Calculated properties

compound, symmetry, functional, states at the Fermi level [per eV per atom]
Al3 C3 Sc4 W2, "C2/c, no. 15", DFT (r2SCAN), 0.40